Computed values

r2SCAN predicts that trigonal Al₂V₆W (space group P-31m) has an energy above hull of 120 meV/atom, a cohesive energy of 4.93 eV/atom, a states at Fermi level of 1.07 per eV per atom, an unenhanced Sommerfeld coefficient of 22.77 mJ/(mol K²), a density of 7.12 g/cm³ and a formation energy with spin-orbit coupling of -0.129 eV/atom. PBEsol+DMFT at 600 K with a fixed double counting predicts that tetragonal NbTi₂Zn (space group I4/mmm) has a magnetic ions' share of the states at the poorer edge of the gap by DMFT, taken as 0 if there is no gap or a wide band sets it of 0.00 % and an electronic heat capacity coefficient by DMFT of 13.52 mJ/(mol K²). r2SCAN gives tetragonal Ga₅Ir₃ (space group P-4n2) an energy above hull of 0.0 meV/atom, a cohesive energy of 4.96 eV/atom, a states at Fermi level of 0.07 per eV per atom, an unenhanced Sommerfeld coefficient of 1.28 mJ/(mol K²), a density of 12.74 g/cm³ and a formation energy with spin-orbit coupling of -0.493 eV/atom. r2SCAN predicts that CoRh2Ir (space group Pmmm) has an energy above hull of 58 meV/atom, a cohesive energy of 5.65 eV/atom, a states at Fermi level of 1.15 per eV per atom, an unenhanced Sommerfeld coefficient of 10.88 mJ/(mol K²), a density of 14.29 g/cm³ and a formation energy with spin-orbit coupling of 0.021 eV/atom.